First-principles data

Fe1 K1 O2 (space group I-42d, tetragonal) was studied in r2SCAN, where its cell volume equals 249.4 Å³, its number of atoms in the cell equals 16 and its volume per atom equals 15.59 Å³.
Within LDA, ZrSSe (space group P63mc) is found to have a unit-cell volume (Z = 2) of 135.7 Å³ and a volume per atom of 22.61 Å³.
Within PBEsol, Ba2 La1 O6 Sb1 (space group C2/m, monoclinic) is found to have a unit cell volume of 317.9 Å³, a number of formula units Z of 2 and a volume per atom of 15.89 Å³.
As1 Bi1 O6 Rb2 (space group Fm-3m, cubic) was studied in r2SCAN, where its conventional cell volume (Z = 4) equals 538.5 Å³ and its volume per atom equals 13.46 Å³.
Within r2SCAN, O28 Pa3 Si3 Th1 V5 (space group P1, triclinic) is found to have a unit cell volume of 752.8 Å³, a number of atoms in the cell of 40 and a volume per atom of 18.82 Å³.
Bi1 Br6 Li1 Rb2 (space group C2/m, monoclinic) was studied in r2SCAN+rVV10, where its volume of the conventional unit cell equals 649.4 Å³ and its number of formula units Z equals 2.
VMoN (space group P4/nmm) was studied in rVV10, where its conventional cell volume (6 atoms) equals 68.61 Å³.
Within r2SCAN+U+rVV10, Ba1 Mn2 O4 (space group P21/m, monoclinic) is found to have a unit cell volume (Z = 2) of 192.6 Å³ and a volume per atom of 13.76 Å³.
Within r2SCAN, Co1 Ge2 Ir1 Ta2 (space group Pm, monoclinic) is found to have a unit cell volume of 397.0 Å³, a number of formula units Z of 4 and a volume per atom of 16.54 Å³.
Ag3 Cu1 In2 (space group Pm, monoclinic) was studied in LDA, where its cell volume (6 atoms) equals 101.9 Å³.
Within PBE, B6 Mg2 W1 (space group P6/mmm, hexagonal) is found to have a unit cell volume (9 atoms) of 83.49 Å³.
Within r2SCAN+D3(BJ), Ag1 Ga1 Hg2 Se4 (space group I-42m, tetragonal) is found to have a unit cell volume (Z = 2) of 427.2 Å³.
Ni(IO3)2 (space group Pa-3) was studied in r2SCAN+U, where its unit cell volume equals 597.2 Å³ and its number of atoms in the cell equals 36.
Within OFR2, Sb2 Se1 Y3 (space group C2/m, monoclinic) is found to have a volume of the unit cell of 324.8 Å³ and a number of formula units Z of 2.
CuAlO2 (space group P4mm) was studied in LDA, where its unit-cell volume equals 40.21 Å³ and its number of formula units Z equals 1.
C1 In2 N1 Sc6 (space group Fm-3m, cubic) was studied in PET-OMAD-S (machine-learned potential), where its cell volume equals 709.3 Å³ and its number of atoms in the cell equals 40.
pyrochlore Cd2Nb2O7 was studied in HSE06, where its cell volume (88 atoms) equals 1117 Å³.
Within r2SCAN+D3(BJ), Na2 O4 Rb1 Sb1 (space group I-42m, tetragonal) is found to have a cell volume V (16 atoms) of 265.1 Å³ and a volume per atom of 16.57 Å³.
Within WC, Ga2 Sr1 Y1 (space group Amm2, orthorhombic) is found to have a unit-cell volume of 211.5 Å³ and a number of atoms in the cell of 8.
Within PBEsol, As1 Nb9 O25 (space group P4/n, tetragonal) is found to have a conventional cell volume (Z = 2) of 942.4 Å³.
In4 N5 Y1 (space group I4/mmm, tetragonal) was studied in PET-OMat-S (machine-learned potential), where its unit-cell volume (Z = 2) equals 269.2 Å³.
Within r2SCAN+D4, Co1 O6 Sb2 (space group P42/mnm, tetragonal) is found to have a volume of the conventional unit cell (Z = 2) of 201.4 Å³ and a volume per atom of 11.19 Å³.
PtCuBe2 (space group Fm-3m) was studied in r2SCAN+rVV10, where its unit-cell volume equals 167.8 Å³ and its number of atoms in the cell equals 16.
Within r2SCAN, La2YNi (space group Pnma) is found to have a cell volume V of 470.9 Å³ and a number of atoms in the cell of 16.